When Ga5PSb4 (Imm2) is calculated with GGA-PBEsol, the cell volume V is 532.8 Å³ and the number of atoms in the cell is 20. When cubic IrLiCs2O6 (Fm-3m) is calculated with SOGGA11-X, the volume of the conventional unit cell is 632.5 Å³ and the number of atoms in the cell is 40. When orthorhombic Co9H (Immm) is calculated with r²SCAN, the cell volume (20 atoms) is 199.8 Å³ and the volume per atom is 9.990 Å³. When rhombohedral Sn2Pd3Sc2 (R3m) is calculated with r²SCAN, the volume of the conventional unit cell (hexagonal axes, Z = 3) is 402.9 Å³. When trigonal AlZr3HfScN2 (P3m1) is calculated with SevenNet-0 (machine-learned potential), the volume of the conventional unit cell (8 atoms) is 141.5 Å³. When Cu2Al3 (C2/m) is calculated with PET-MAD-S 1.6 (machine-learned potential), the unit cell volume is 138.4 Å³ and the number of atoms in the cell is 10. We ran MACE-MPA-0 (machine-learned potential) on orthorhombic CdZn4S3Se2 (Immm) and found that its unit cell volume is 371.3 Å³ and its number of formula units Z is 2. When rock-salt YN (Fm-3m) is calculated with r²SCAN, the unit cell volume is 117.4 Å³, the number of formula units Z is 4 and the volume per atom is 14.68 Å³. When orthorhombic RhLa5Ge2 (Pbam) is calculated with r²SCAN, the unit-cell volume (Z = 2) is 467.8 Å³. We ran PBEsol, at 300 K with vibrations, on the crystal relaxed again in that on scheelite-type zirconium germanate and found that its unit cell volume is 251.8 Å³, its number of atoms in the cell is 24 and its volume per atom is 10.49 Å³. We ran GGA-PBE on Si7C (P-43m) and found that its volume of the unit cell is 140.2 Å³ and its number of atoms in the cell is 8. When rhombohedral Tl2PbGeTe2 (R3m) is calculated with LDA, the cell volume (hexagonal axes) is 606.0 Å³, the number of formula units Z is 3 and the volume per atom is 33.67 Å³. We ran GGA-PBEsol on ε-iron monosilicide and found that its unit-cell volume (Z = 4) is 86.51 Å³ and its volume per atom is 10.81 Å³. We ran GGA-PBEsol on Ta4SiC (P2/m) and found that its cell volume (Z = 1) is 93.95 Å³. We ran HSE on rhombohedral Al2Co3Mo3 (R32) and found that its unit cell volume (hexagonal axes, 24 atoms) is 312.6 Å³. We ran HSE06+D3 on monoclinic SbSBr (antimony sulfobromide) (C2/m) and found that its unit-cell volume is 335.3 Å³ and its number of atoms in the cell is 12. We ran PET-OMat-S (machine-learned potential) on cubic Cu4RhTi (F-43m) and found that its cell volume V is 308.5 Å³, its number of atoms in the cell is 24 and its volume per atom is 12.85 Å³. When K2S (Fm-3m) is calculated with GGA-PBEsol, the unit-cell volume is 391.7 Å³ and the number of atoms in the cell is 12. When cubic CuMoZrHf (F-43m) is calculated with r2SCAN+rVV10, the cell volume V is 279.8 Å³ and the number of formula units Z is 4. We ran r²SCAN on CuZnO(PO4) (C2/m) and found that its unit cell volume is 373.1 Å³ and its number of formula units Z is 4. When cubic RuSi2 (Fm-3m) is calculated with r2SCAN+rVV10, the conventional cell volume is 179.2 Å³, the number of atoms in the cell is 12 and the volume per atom is 14.93 Å³. When Bi2MnTe4 (R-3m) is calculated with vdW-DF-cx, the unit-cell volume (hexagonal axes, Z = 3) is 646.6 Å³. We ran LDA on cubic CoHfSi (F-43m) and found that its cell volume V is 182.5 Å³ and its number of formula units Z is 4. When cubic Cu4CdCa (F-43m) is calculated with GGA-PBEsol, the unit-cell volume (24 atoms) is 361.0 Å³.